Sn2SeS3 in R-3m, no. 166 / rev-vdW-DF2 / volume of the unit cell (hexagonal axes): 876.7 Å³ / number of formula units Z: 6 / volume per atom: 24.35 Å³